DFT results

monoclinic MnAsO4·H2O (space group #15) by r2SCAN+U → cell volume V (Z = 4) 384.5 Å³
hexagonal Zr6AgTe2 (space group #189) by r2SCAN → volume of the conventional unit cell (9 atoms) 200.5 Å³, volume per atom 22.28 Å³
LiBTe2 (space group R3m) by r2SCAN → volume of the conventional unit cell (hexagonal axes, 12 atoms) 283.4 Å³
tetragonal Mg3SnSe4 (space group #121) by SCAN+rVV10 → unit cell volume 456.2 Å³, number of atoms in the cell 16
Sb2InSn (space group Cmmm) by LDA → unit cell volume (Z = 2) 220.6 Å³
trigonal Cs4WTeO6 (space group #143) by PBE → volume of the unit cell (Z = 1) 352.9 Å³, volume per atom 29.41 Å³
orthorhombic KScTi2O6 (space group #25) by LAK → unit cell volume (Z = 1) 127.3 Å³
V2NbN3 (space group P-6) by PBEsol → cell volume V (6 atoms) 59.33 Å³
Cu7AgCd4 (space group Amm2) by PBE+D4 → volume of the unit cell (Z = 2) 362.3 Å³, volume per atom 15.10 Å³
tetragonal Tl5Se2I (space group #140) by HSE06+D3 → unit cell volume 978.2 Å³, number of atoms in the cell 32, volume per atom 30.57 Å³
tetragonal Ba4Pd8PN3Sb4 (space group #107) by PBEsol → cell volume (Z = 2) 844.0 Å³
hcp Ho by HSE06 → unit cell volume (2 atoms) 64.78 Å³